First-principles data

* monoclinic Ag7Zn2Al3 (space group P2/m, no. 10): r²SCAN unscreened plasma energy of free electrons 6.40 eV, least unscreened plasma energy over polarisations 6.17 eV, lowest plasmon 9.66 eV, plasmonic quality −ε1/ε2 at 633 nm 1.1, sunlight absorbed by an opaque piece 22 %, daylight through a 10 nm film 23 %
* orthorhombic Nb5Rh (space group Cmmm, no. 65): r²SCAN unscreened plasma energy of free electrons 5.79 eV, least unscreened plasma energy over polarisations 5.50 eV, lowest plasmon 10.93 eV, plasmonic quality −ε1/ε2 at 633 nm 0.55, sunlight absorbed by an opaque piece 30 %, daylight through a 10 nm film 17 %
* Ta2RhPt6 (space group C2/m): r²SCAN unscreened plasma energy of free electrons 3.31 eV, least unscreened plasma energy over polarisations 2.94 eV, sunlight absorbed by an opaque piece 39 %, daylight through a 10 nm film 17 %, width of hyperbolic range 0.00 eV, mean interband ε2 from 800 to 2500 nm 50
* tetragonal Cu3RuS4 (space group I-42m, no. 121): r²SCAN unscreened plasma energy of free electrons 2.01 eV, least unscreened plasma energy over polarisations 1.39 eV, lowest plasmon 20.19 eV, plasmonic quality −ε1/ε2 at 633 nm 0.62, sunlight absorbed by an opaque piece 44 %, daylight through a 10 nm film 37 %